{"formula": "beta-LiAl", "sg": "Fd-3m", "xc": "r²SCAN", "unit cell volume [Å³]": 256.8, "number of atoms in the cell": 16}
{"formula": "Co₃Ga", "sg": "Fm3̄m", "xc": "LDA", "unit cell volume [Å³]": 171.6, "number of formula units Z": 4}
{"formula": "AgCu2SbSe4", "sg": "I-42m", "xc": "HSE06", "unit cell volume [Å³]": 391.5, "number of atoms in the cell": 16}
{"formula": "Co₇O₁₂", "sg": "R3̄", "xc": "r²SCAN+rVV10", "unit cell volume (hexagonal axes) [Å³]": 490.2, "number of formula units Z": 3}
{"formula": "Ca2Pd2Si", "sg": "Fdd2", "xc": "r²SCAN", "unit cell volume [Å³]": 840.0, "number of formula units Z": 8}
{"formula": "MgHg₂S₃", "sg": "Cm", "xc": "PET-OMat-S (machine-learned potential)", "unit cell volume (12 atoms) [Å³]": 306.7}
{"formula": "Li₂Mn₂OTe₂", "sg": "I4/mmm", "xc": "r²SCAN", "unit cell volume [Å³]": 260.8, "number of atoms in the cell": 14, "volume per atom [Å³]": 18.63}
{"formula": "BiInSeS₂", "sg": "Pnma", "xc": "HSE06", "unit cell volume (20 atoms) [Å³]": 520.6}
{"formula": "NaIn(TeO₃)₂", "sg": "Pbca", "xc": "HSE06", "unit cell volume (80 atoms) [Å³]": 1217}
{"formula": "BaNiC2O6", "sg": "R-3m", "xc": "r²SCAN", "remark": "not the ground state", "unit cell volume (hexagonal axes) [Å³]": 360.5, "number of atoms in the cell": 30}
{"formula": "ScPdB₃", "sg": "P6̄m2", "xc": "PBEsol", "unit cell volume [Å³]": 200.8, "number of formula units Z": 4, "volume per atom [Å³]": 10.04}
{"formula": "TiTa₂Ir₅", "sg": "P4/mmm", "xc": "PBE", "unit cell volume (8 atoms) [Å³]": 122.9, "volume per atom [Å³]": 15.36}
{"formula": "Cu4NCl", "sg": "P-43m", "xc": "SevenNet-l3i5 (machine-learned potential)", "unit cell volume [Å³]": 98.30, "number of atoms in the cell": 6}
{"formula": "EuCu4P3", "sg": "P4/mmm", "xc": "r²SCAN", "unit cell volume (Z = 1) [Å³]": 119.5, "volume per atom [Å³]": 14.94}
{"formula": "Zr₄HfN₅", "sg": "R3̄m", "xc": "LDA", "unit cell volume (hexagonal axes) [Å³]": 346.5, "number of formula units Z": 3}
{"formula": "Cu4Al", "sg": "I4/m", "xc": "r²SCAN", "unit cell volume (10 atoms) [Å³]": 119.5}
{"formula": "NaYTe₄", "sg": "P4/nbm", "xc": "r²SCANh", "unit cell volume (Z = 2) [Å³]": 374.3}
{"formula": "α-Sn", "xc": "optB86b-vdW", "unit cell volume (8 atoms) [Å³]": 285.9}
{"formula": "AuScTe₂", "sg": "I4̄2d", "xc": "AM05", "unit cell volume (Z = 4) [Å³]": 518.0, "volume per atom [Å³]": 32.37}
{"formula": "U₂PN₂", "sg": "P3̄m1", "xc": "OFR2", "remark": "doubtful", "unit cell volume [Å³]": 80.71, "number of atoms in the cell": 5}
{"formula": "HfTiNi₂Ge₄", "sg": "P4mm", "xc": "HSE06", "unit cell volume [Å³]": 121.0, "number of formula units Z": 1}
{"formula": "NiCu₃", "sg": "R3̄m", "xc": "PET-OMat-S (machine-learned potential)", "unit cell volume (hexagonal axes) [Å³]": 275.2, "number of formula units Z": 6, "volume per atom [Å³]": 11.46}
{"formula": "C54 TiGe₂", "xc": "HSE06", "unit cell volume (24 atoms) [Å³]": 376.0}
{"formula": "ordered Ga₀.₅Al₀.₅Sb", "sg": "P3m1", "xc": "r²SCAN", "unit cell volume [Å³]": 349.8, "number of atoms in the cell": 12}